Simulation summary

1. Cs2TeI6 (Fm-3m): vdW-DF3-opt2 unit cell volume (Z = 4) 1569 Å³
2. Nb2ZrGeO8 (Pmm2): PET-OMat-S (machine-learned potential) unit cell volume (Z = 1) 134.9 Å³, volume per atom 11.24 Å³